Calculated properties

r2SCAN+rVV10 gives tetragonal Cs₅AuPoO₂ in P4/mmm a mn* parallel to the (001) plane of 1.2 m_e and a me* along c of 0.67 m_e.
r2SCAN+rVV10 predicts that monoclinic Ba₃Zn₂Bi₂Sb₂ in C2/m has a 5p orbital population per Ba atom (occupied states) of 6.0, a centre of gravity of the occupied Ba 5p states with respect to the Fermi energy of -13.80 eV, a 3d orbital population per Zn atom (occupied states) of 10, a centre of gravity of the occupied Zn 3d states with respect to the Fermi energy of -7.28 eV, a 6s orbital population per Bi atom (occupied states) of 1.9 and a centre of gravity of the occupied Bi 6s states with respect to the Fermi energy of -10.54 eV.
DFT (r2SCAN) predicts that a (010)-oriented surface of orthorhombic BaO₃ in Aea2 has a surface ionization potential (IP) of 4.7 eV.
DFT (r2SCAN) gives rhombohedral Ca₃Ni₂Pd₆Pt in R-3m an E_form of -0.5 eV per atom.
DFT (r2SCAN) gives tetragonal Ba₂Au₄InGe₃ in P-4m2 an unscreened intraband plasma energy of 4.59 eV, a minimum Drude plasma frequency over polarization directions of 3.78 eV, a lowest-energy plasmon of 11.61 eV, a plasmonic quality factor −ε1/ε2 at 633 nm of 0.22, a total solar absorptance of an opaque surface of 40 % and a daylight transmission at 10 nm thickness of 32 %.
r2SCAN+U gives a (001)-oriented surface of triclinic NiFe₅O₉ in P-1 (on: anion) a H adsorption energy at an anion site of -1.79 eV.
r2SCAN+rVV10 gives amorphous Sn₀.₁Ge₀.₁₈Se₀.₇₂ (remark: a learned potential made the glass) a mass density of 4.365 g/cm3, a Young's modulus of elasticity of 15.082 GPa, an average coordination number of 2.577, a mean bond length of 2.437 Å and an energy of formation from the elements of -0.191 eV per atom.
r2SCAN+rVV10 and r2SCAN gives orthorhombic Bi₃B₅O₁₂ in Pnma an electron polaron coupling constant α of 4.33, a polaron binding energy for electrons of 236 meV and an average longitudinal optical (LO) phonon energy of 51 meV.
DFT-LDA gives tetragonal CaZr₂Pt₂ in I4/mmm a cell volume per atom of 22 Å^3/atom.
DFT (r2SCAN) predicts that triclinic Gd₂MoO₃(SeO₃)₃ in P-1 has a one-dimensional r.m.s. amplitude of vibration of gadolinium atoms at 0 K of 0.032 Å, a one-dimensional r.m.s. amplitude of vibration of molybdenum atoms at 0 K of 0.033 Å, a one-dimensional r.m.s. amplitude of vibration of selenium atoms at 0 K of 0.036 Å and a one-dimensional r.m.s. amplitude of vibration of oxygen atoms at 0 K of 0.059 Å.
DFT (r2SCAN) gives orthorhombic Rb₃CoO₂ in Pnma an energy above hull (E_hull) of 0.0 meV per atom, an atomization energy per atom of 3.27 eV per atom and a ρ of 3.94 g/cm3.
r2SCAN, with independent particles gives cubic HfTa₃Ir₄Sn₄ in P-43m a k_film(193 nm) of 2.88, a thin-film refractive index (n) at λ = 193 nm of 1.87 and a film thickness required to reach an optical density of 3 at 193 nm of 36 nm.